Simulation summary

Ca2MnTa2O8 (C2/c) by r2SCAN+U → mean Bader charge (Ca) 1.58 e, mean Bader charge (Mn) 1.59 e, mean Bader charge (Ta) 2.95 e, mean Bader charge (O) -1.33 e